Computed values

Within r2SCAN+rVV10, Ga2SrSb2 [R-3m] is found to have a formation enthalpy of -0.58 eV/atom.